orthorhombic AlSiCN (No. 31), temperature: 300 by Boltzmann equation in r2SCAN -> r²SCAN-calculated mean κph at 300 K 255.4 W m⁻¹ K⁻¹, minimum over directions of the lattice thermal conductivity κl at 300 K from r2SCAN Boltzmann transport 234.45 W m⁻¹ K⁻¹, lattice thermal conductivity anisotropy ratio κ_max/κ_min at 300 K (BTE, r2SCAN) 1.26, mean relative phonon linewidth at 300 K (r2SCAN) 0.2 %, off-diagonal share of the lattice thermal conductivity at 300 K from r2SCAN Boltzmann transport 0.04 %
monoclinic NaVO2F2 (No. 13), temperature: 300 by Boltzmann equation in r2SCAN -> r²SCAN-calculated mean κph at 300 K 1.9 W m⁻¹ K⁻¹, minimum over directions of the lattice thermal conductivity κl at 300 K from r2SCAN Boltzmann transport 1.33 W m⁻¹ K⁻¹, lattice thermal conductivity anisotropy ratio κ_max/κ_min at 300 K (BTE, r2SCAN) 2.10, mean phonon Γ/ω at 300 K (r2SCAN BTE) 4.40 %, off-diagonal share of the lattice thermal conductivity at 300 K from r2SCAN Boltzmann transport 25.00 %